Within r2SCAN+rVV10, Na2In2Te3Se (C2) is found to have a theoretical smallest direct gap of 1.78 eV and a theoretical Eg^SOC of 1.64 eV.
C4FeY3 (#71) was studied in r2SCAN, where its Vzz at the Fe nucleus equals -4.81 ×10²¹ V/m², its Fe quadrupolar asymmetry parameter ηQ equals 0.94, its Vzz at the C nucleus equals -1.50 ×10²¹ V/m² and its C quadrupolar asymmetry parameter ηQ equals 0.84.
Within v2-sregTM, a (0001)-oriented film of CoMn3 (thickness ≈ 8 Å, Ir substituted for the outermost Co) is found to have a work function Φ of 5.26 eV.
Within HSE06 + SOC, holes in C6H4CuN5 (P-1) (remark: The holes are so heavy that they may hop rather than move in bands, which the calculation assumes) is found to have a Seebeck coefficient S at T = 900 K and doping concentration 1e+18 cm⁻³ of 800 μV K⁻¹, a Seebeck coefficient S at T = 900 K and doping concentration 1e+19 cm⁻³ of 602 μV K⁻¹, a Seebeck coefficient S at T = 900 K and doping concentration 1e+20 cm⁻³ of 403 μV K⁻¹ and a Seebeck coefficient S at T = 900 K and doping concentration 1e+21 cm⁻³ of 202 μV K⁻¹.
Within r2SCAN, HfIn2Pd4Zr (#187) is found to have a reflectance dip wavelength of 710 nm and a reflectance at the dip of 26 %.
Rb3Sm2TbTe6 (#12) was studied in r2SCAN+rVV10, where its DOS effective mass md* of the conduction band equals 1.3 m0, its effective DOS Nc (T = 300 K) equals 3.8e+19 cm⁻³, its energy separation to the next conduction band equals 0.22 eV, its hole mass equals 0.53 m0, its DOS effective mass m*_DOS (holes) equals 1.0 m0 and its VB effective density of states at 300 K equals 2.7e+19 cm⁻³.
Within r2SCAN+U+rVV10, FeO6Se2Sn (#14) is found to have a theoretical smallest direct gap of 1.26 eV.
Within r2SCAN+rVV10, C9H12N2O7S (#2) is found to have a hole mass along an axis tilted 3° from [1−10] of 4.8 m0.
Within r2SCAN+U, CaCrLaMnO6 (#7) is found to have a hole effective mass at 17° from the c axis of 4.7 m0 and a hole mass transverse to that direction of 4.2 m0.
the (111) Cu2MgS3SeSi surface (#8) (S-terminated, with Si, S and Cu beneath, from the bulk band edges) was studied in r2SCAN, where its surface ionization potential (IP) equals 5.43 eV.
Ba3FeO6Rh (#167) was studied in r2SCAN+U, where its mean Ba on-site force constant equals 114 N/m, its mean Fe on-site force constant equals 189 N/m, its mean Rh on-site force constant equals 486 N/m and its mean O on-site force constant equals 147 N/m.
La2Ni6AlSi (C2/m) was studied in r2SCAN, where its ratio of absorption cross-section to particle volume for a small sphere suspended in water at wavelengths of 400 to 700 nm equals 19 μm²/μm³ and its ratio of absorption cross-section to particle volume for a small sphere suspended in water at wavelengths of 700 to 1350 nm equals 4.3 μm²/μm³.
CuCrS2 (copper chromium disulfide) (#160) was studied in r2SCAN, where its average QTAIM charge of Cu equals 0.56 e, its average QTAIM charge of Cr equals 1.38 e and its average QTAIM charge of S equals -0.97 e.
SmTl (Pm-3m) was studied in r2SCAN, where its intraband plasma frequency equals 3.76 eV, its root-mean-square Fermi velocity equals 4.84 ×10⁵ m/s and its product of resistivity and mean free path equals 24.2 ×10⁻¹⁶ Ω m².
layered perovskite strontium pyroniobate (#36) was studied in r2SCAN, where its crystal density equals 5.14 g/cm3, its decomposition energy ΔEd (compound minus competing phases) equals -9 meV atom⁻¹ and its cohesion energy equals 6.49 eV atom⁻¹. Experiment gives it a density of 5.206 g/cm³ (from XRD lattice parameters).
Within HSE06, GaLuO3 (#185) is found to have a theoretical smallest direct gap of 4.60 eV.
As2CaCu2Mg (#164) was studied in HSE06 under pressure (with r2SCAN's cells and pressures), where its derivative of the minimum direct HSE06 bandgap with respect to ln V equals -5.58 eV.
Within PBEsol, AgCuZr4 (#123) is found to have a mean atomic volume of 19.6 Å3/atom.
Within PET-OMat-S (machine-learned potential), Ba4Ir4Ga2SiGe (I4mm) is found to have a mean atomic volume of 27.6 Å3/atom.
Sr2LaCu (P4mm) (on the lattice of Ca2LaCu) was studied in r2SCAN, where its average nearest-neighbor distance ⟨dNN⟩ equals 3.210 Å and its Sr-site bond distance averaged over the first neighbor shell equals 3.787 Å.
Al3NiPd2Sc3 (#189) was studied in r2SCAN, where its reflectance dip wavelength equals 540 nm and its reflectance at the dip equals 51 %.
Au2Br4Zn (#121) was studied in r2SCAN+rVV10, where its conduction-band effective mass parallel to the ab plane equals 0.22 m0 and its electron effective mass along the c axis equals 0.26 m0.
Within r2SCAN, HfZrRuIr (F-43m) is found to have an average QTAIM charge of Hf of 1.65 e, an average QTAIM charge of Zr of 1.66 e, an average QTAIM charge of Ru of -1.28 e and an average QTAIM charge of Ir of -2.04 e.
C8H12N8O5 (#2) was studied in r2SCAN+rVV10, where its energy separation ΔE to the next valence band equals 0.00 eV.
AlCrPt6 (#123) was studied in r2SCAN, where its bandwidth of hyperbolic dispersion equals 0.00 eV and its average interband ε₂ between 800 and 2500 nm equals 42.
BeIn2Po4 (#82) was studied in r2SCAN+rVV10, where its dNN(Be–Po) equals 2.56 Å and its dNN(In–Po) equals 2.90 Å.
Mo3Pb (#223) was studied in r2SCAN, where its lowest optical phonon frequency at Γ (imaginary shown as negative) equals 71.37 cm-1.
Within r2SCAN, MnRuSiTa (#216) is found to have a mean atomic volume of 13.3 Å3/atom.
Within r2SCAN, Fe64InSi63 (Pm-3m) is found to have an E_f of -0.25 eV atom⁻¹.
ZrO2 (zirconia) (#61) was studied in r2SCAN, where its rigidity modulus equals 70.1 GPa, its E-modulus equals 186 GPa, its negative ratio of transverse to axial strain equals 0.33, its crystal density equals 5.11 g/cm3, its K equals 178 GPa and its universal anisotropy index (5G_V/GR + KV/KR − 6) equals 0.81. Experiment gives ZrO2 (Pbca) a bulk modulus of 290 GPa (OI). Experiment gives ZrO2 (baddeleyite, P21/c) a shear modulus of 97 GPa and a density of 5.82 g/cm³ (measured specific gravity, natural mineral). Experiment gives ZrO2 (phase not stated) a Young's modulus of 200 GPa (structural ceramic) and a Poisson's ratio of 0.31 (engineering ceramic).
Within r2SCAN+rVV10, AgTe2 (#194) is found to have a bandwidth of hyperbolic dispersion of 0.03 eV and an average interband ε₂ between 800 and 2500 nm of 13.
CrPS3Se (#12) was studied in r2SCAN+rVV10, where its single-crystal elastic constant C46 equals 0.3 GPa.